Simulation summary

intermetallic Cu3ZnAl2 (Imma); DFT-PBEsol; cell volume (Z = 4) 304.0 Å³